DFT results

orthorhombic Al2 Mo3 O12 [Pbcn], Al-on-Mo antisite, on the 8d position, fractional coordinates 0.15, 0.1, 0.38 by r²SCAN with HSE06 band edges (remark: further charges may be stable) => charge-state transition level (3−/2−) referenced to the VBM 4.54 eV, charge-state transition level (3−/2−) under the CBM 0.75 eV
BaCa2(CO3)2F2 [Cmcm], Nd on Ca's site by HSE06 (remark: 4f levels left out) => charge-state transition level (−/+) referenced to the VBM 4.77 eV, charge-state transition level (−/+) under the CBM 2.00 eV
rhombohedral ordered Mg0.5Cd0.5Se [R3m], H in an interstitial position by HSE06 => charge-state transition level (−/+) referenced to the VBM 1.64 eV, charge-state transition level (−/+) under the CBM 0.67 eV
Mg4Se3S [Pmn21], interstitial Mg by HSE06 (remark: further charges may be stable) => charge-state transition level (+/2+) referenced to the VBM 3.15 eV, charge-state transition level (+/2+) under the CBM 0.72 eV
rhombohedral Dy1 Se2 Tl1 [R-3m], substitutional Mg impurity at the Dy site by r²SCAN+rVV10 with HSE06 band edges (remark: 4f levels left out) => charge-state transition level (−/0) referenced to the VBM 0.01 eV, charge-state transition level (−/0) under the CBM 1.69 eV
Al2AsP [P-4m2], Ni on Al's site by r²SCAN with HSE06 band edges => charge-state transition level (0/+) referenced to the VBM 0.25 eV, charge-state transition level (0/+) under the CBM 1.67 eV, charge-state transition level (−/0) referenced to the VBM 0.94 eV, charge-state transition level (−/0) under the CBM 0.98 eV
cubic Au3 Bi4 Sm3 [I-43d], substitutional Zr impurity at the Sm site by r²SCAN+rVV10 with HSE06 band edges (remark: 4f levels left out) => charge-state transition level (0/+) referenced to the VBM 0.77 eV, charge-state transition level (0/+) under the CBM 0.00 eV
rutile SnO2 [P42/mnm], C on Sn's site by r²SCAN with HSE06 band edges (remark: further charges may be stable) => charge-state transition level (0/+) referenced to the VBM 1.28 eV, charge-state transition level (0/+) under the CBM 1.56 eV
orthorhombic Al5 As3 S3 [Pmm2], vacancy on the As sublattice, Wyckoff position 1c at (0.5, 0, 0.26) by HSE06 (remark: further charges may be stable) => charge-state transition level (+/3+) referenced to the VBM 0.07 eV, charge-state transition level (+/3+) under the CBM 2.23 eV, charge-state transition level (−/+) referenced to the VBM 1.06 eV, charge-state transition level (−/+) under the CBM 1.24 eV
YCuSe2 [P2/m], Cu vacancy by HSE06 => charge-state transition level (−/0) referenced to the VBM 0.03 eV, charge-state transition level (−/0) under the CBM 1.58 eV
zircon-type ZrSiO4, complex formed by a substitutional Y impurity at the Zr site and a vacancy on the O sublattice by r²SCAN => charge-state transition level (−/+) referenced to the VBM 2.76 eV
rhombohedral In1 Sc1 Se2 [R3m], Sc-on-In antisite by r²SCAN+rVV10 with HSE06 band edges (remark: further charges may be stable) => charge-state transition level (0/+) referenced to the VBM 0.09 eV, charge-state transition level (0/+) under the CBM 0.31 eV
amorphous Ti33.33O66.67, N in an interstitial position, site-averaged by HSE06 (remark: this method failed its lab check; a learned potential made the glass) => charge-state transition level (3−/2−) referenced to the VBM 2.43 eV, charge-state transition level (3−/2−) under the CBM 1.81 eV, charge-state transition level (2−/0) referenced to the VBM 3.34 eV, charge-state transition level (2−/0) under the CBM 0.90 eV, charge-state transition level (3−/−) referenced to the VBM 3.10 eV, charge-state transition level (3−/−) under the CBM 1.14 eV
orthorhombic Cu1 Hf1 In1 S4 [Imma], In-on-Cu antisite by r²SCAN with HSE06 band edges (remark: further charges may be stable) => charge-state transition level (+/2+) referenced to the VBM 1.26 eV, charge-state transition level (+/2+) under the CBM 0.04 eV, charge-state transition level (0/+) referenced to the VBM 1.29 eV, charge-state transition level (0/+) under the CBM 0.01 eV
HgCdO2 [R-3m], Hg on Cd's site by DD-RSH-CAM => charge-state transition level (0/+) referenced to the VBM 0.83 eV, charge-state transition level (0/+) under the CBM 2.02 eV
Ca4SiN4 [P21/c], Si vacancy by r²SCAN with HSE06 band edges => charge-state transition level (3+/4+) referenced to the VBM 0.36 eV, charge-state transition level (3+/4+) under the CBM 2.11 eV, charge-state transition level (2+/3+) referenced to the VBM 0.69 eV, charge-state transition level (2+/3+) under the CBM 1.78 eV, charge-state transition level (+/2+) referenced to the VBM 1.28 eV, charge-state transition level (+/2+) under the CBM 1.19 eV
amorphous AlN, As on Al's site, mean over sites by r²SCAN (remark: the same calculation in HSE06 failed its lab check in oxides; a learned potential made the glass) => charge-state transition level (+/2+) referenced to the VBM 0.94 eV, charge-state transition level (0/+) referenced to the VBM 0.76 eV, charge-state transition level (−/0) referenced to the VBM 2.68 eV, charge-state transition level (0/2+) referenced to the VBM 0.85 eV
brannerite-type ZnV2O6, substitutional Li impurity at the Zn site by HSE06 => charge-state transition level (−/3+) referenced to the VBM 1.34 eV, charge-state transition level (−/3+) under the CBM 2.65 eV
cubic Ba2 In1 O6 Ta1 [Fm-3m], substitutional K impurity at the Ba site by r²SCAN with HSE06 band edges => charge-state transition level (−/0) referenced to the VBM 0.63 eV, charge-state transition level (−/0) under the CBM 5.25 eV
monoclinic ordered ZnTe0.5Se0.5 [Cm], substitutional Li impurity at the Zn site, Wyckoff position 2a (0.75, 0, 0.22) by HSE06 => charge-state transition level (−/0) referenced to the VBM 0.05 eV, charge-state transition level (−/0) under the CBM 2.05 eV
hexagonal Ba1 Hf1 O9 Si3 [P-6c2], substitutional N impurity at the O site, 6k position, fractional coordinates 0.42, 0.28, 0.25 by HSE06 (remark: further charges may be stable) => charge-state transition level (−/0) referenced to the VBM 2.53 eV, charge-state transition level (−/0) under the CBM 3.95 eV
CuAu-ordered InAlAs2 [P-4m2], Al vacancy by HSE06 => charge-state transition level (+/3+) referenced to the VBM 0.11 eV, charge-state transition level (+/3+) under the CBM 1.42 eV, charge-state transition level (2−/+) referenced to the VBM 0.88 eV, charge-state transition level (2−/+) under the CBM 0.65 eV, charge-state transition level (3−/2−) referenced to the VBM 1.01 eV, charge-state transition level (3−/2−) under the CBM 0.52 eV
β-Ga2O3 [C2/m], complex formed by a substitutional S impurity at the O site and a vacancy on the O sublattice by PBE0 (remark: S_O–v_O(+6) may not be converged; the host may rearrange around S_O–v_O(+6)) => charge-state transition level (4+/6+) referenced to the VBM 0.80 eV
tetragonal KBH4, vacancy on the K sublattice by HSE06 => charge-state transition level (+/3+) referenced to the VBM 1.76 eV, charge-state transition level (+/3+) under the CBM 5.64 eV, charge-state transition level (−/+) referenced to the VBM 2.98 eV, charge-state transition level (−/+) under the CBM 4.42 eV